compound  symmetry  case  method  remark  result
La2Bi2Ti3O12  I4/mmm  holes  r2SCAN + spin-orbit coupling  -  S (300 K, doping 1e+18 cm⁻³) 653 μV K⁻¹; S (300 K, doping 1e+19 cm⁻³) 456 μV K⁻¹; S (300 K, doping 1e+20 cm⁻³) 276 μV K⁻¹; S (300 K, doping 1e+21 cm⁻³) 155 μV K⁻¹
InGa2N3  #36  hole transport  HSE06 + spin-orbit coupling  -  S (300 K, doping 1e+18 cm⁻³) 603 μV K⁻¹; S (300 K, doping 1e+19 cm⁻³) 406 μV K⁻¹; S (300 K, doping 1e+20 cm⁻³) 220 μV K⁻¹; S (300 K, doping 1e+21 cm⁻³) 77 μV K⁻¹
Zr2TeS3  #12  hole transport  HSE06 + spin-orbit coupling  -  S (300 K, doping 1e+18 cm⁻³) 444 μV K⁻¹; S (300 K, doping 1e+19 cm⁻³) 252 μV K⁻¹; S (300 K, doping 1e+20 cm⁻³) 87 μV K⁻¹
LiBr·H2O  #63  hole transport  HSE06 + spin-orbit coupling  -  S (300 K, doping 1e+18 cm⁻³) 701 μV K⁻¹; S (300 K, doping 1e+19 cm⁻³) 503 μV K⁻¹; S (300 K, doping 1e+20 cm⁻³) 308 μV K⁻¹; S (300 K, doping 1e+21 cm⁻³) 137 μV K⁻¹
Ta3AlC2 MAX phase  -  n-type conduction  r2SCAN + spin-orbit coupling  The undoped crystal's own electrons and holes change the coefficient by 10 μV/K or more up to 10²⁰ per cm³ at 300 K, up to 10²¹ at 600 K and up to 10²¹ at 900 K, and the second set's often at heavier doping and lower temperature too. Those values hang on the overlap, and on giving electrons and holes the same relaxation time. r2SCAN can close a real gap. HSE06 gives these bands no gap  S (300 K, doping 1e+18 cm⁻³) -14 μV K⁻¹; S (300 K, doping 1e+19 cm⁻³) -15 μV K⁻¹; S (300 K, doping 1e+20 cm⁻³) -28 μV K⁻¹; S (300 K, doping 1e+21 cm⁻³) -41 μV K⁻¹
Ba2Ca2BiAsO  #107  hole transport  r2SCAN + spin-orbit coupling  The undoped crystal's own electrons and holes change the coefficient by 10 μV/K or more up to 10¹⁹ per cm³ at 600 K and up to 10¹⁹ at 900 K, and the second set's often at heavier doping and lower temperature too. Those values hang on the gap, and on giving electrons and holes the same relaxation time. r2SCAN usually makes a gap too narrow. HSE06 gives these bands a gap of 0.39 eV  S (300 K, doping 1e+18 cm⁻³) 358 μV K⁻¹; S (300 K, doping 1e+19 cm⁻³) 181 μV K⁻¹; S (300 K, doping 1e+20 cm⁻³) 55 μV K⁻¹
KAs4O6I  P6/mmm  electrons  r2SCAN + spin-orbit coupling  -  S (300 K, doping 1e+18 cm⁻³) -507 μV K⁻¹; S (300 K, doping 1e+19 cm⁻³) -314 μV K⁻¹; S (300 K, doping 1e+20 cm⁻³) -148 μV K⁻¹; S (300 K, doping 1e+21 cm⁻³) -47 μV K⁻¹
Bi6HfO8(PO4)2  #5  n-type conduction  HSE06 + spin-orbit coupling  -  S (300 K, doping 1e+18 cm⁻³) -526 μV K⁻¹; S (300 K, doping 1e+19 cm⁻³) -328 μV K⁻¹; S (300 K, doping 1e+20 cm⁻³) -138 μV K⁻¹; S (300 K, doping 1e+21 cm⁻³) -17 μV K⁻¹
ZnHfN2  #156  n-type conduction  r2SCAN + spin-orbit coupling  -  S (300 K, doping 1e+18 cm⁻³) -732 μV K⁻¹; S (300 K, doping 1e+19 cm⁻³) -534 μV K⁻¹; S (300 K, doping 1e+20 cm⁻³) -337 μV K⁻¹; S (300 K, doping 1e+21 cm⁻³) -147 μV K⁻¹
SrGaAlS4  P4/nbm  holes  HSE06 + spin-orbit coupling  -  S (300 K, doping 1e+18 cm⁻³) 648 μV K⁻¹; S (300 K, doping 1e+19 cm⁻³) 450 μV K⁻¹; S (300 K, doping 1e+20 cm⁻³) 254 μV K⁻¹; S (300 K, doping 1e+21 cm⁻³) 73 μV K⁻¹
matlockite-type strontium chlorofluoride  -  hole transport  HSE06 + spin-orbit coupling  -  S (300 K, doping 1e+18 cm⁻³) 706 μV K⁻¹; S (300 K, doping 1e+19 cm⁻³) 508 μV K⁻¹; S (300 K, doping 1e+20 cm⁻³) 314 μV K⁻¹; S (300 K, doping 1e+21 cm⁻³) 143 μV K⁻¹
Ag3SbSe4  #121  hole transport  r2SCAN + spin-orbit coupling  The undoped crystal's own electrons and holes change the coefficient by 10 μV/K or more up to 10¹⁹ per cm³ at 300 K, up to 10²⁰ at 600 K and up to 10²⁰ at 900 K, and the second set's often at heavier doping and lower temperature too. Those values, of which some even have their sign reversed, hang on the gap, and on giving electrons and holes the same relaxation time. r2SCAN can close a real gap. HSE06 gives these bands a gap of 0.45 eV  S (300 K, doping 1e+18 cm⁻³) -40 μV K⁻¹; S (300 K, doping 1e+19 cm⁻³) 162 μV K⁻¹; S (300 K, doping 1e+20 cm⁻³) 170 μV K⁻¹; S (300 K, doping 1e+21 cm⁻³) 69 μV K⁻¹